formula; space group; functional; result
FeCoN2; #115; TM; volume of the unit cell (Z = 1) 37.40 Å³
tin carbide (SnC); #51; r2SCAN; volume of the unit cell (8 atoms) 144.5 Å³
CdZnTe2; #33; HSE06+D3; "volume of the unit cell 485.8 Å³; number of formula units Z 4"
Rb2Zn2OSeS; #8; r2SCAN; "volume of the unit cell 322.8 Å³; number of atoms in the cell 14; volume per atom 23.06 Å³"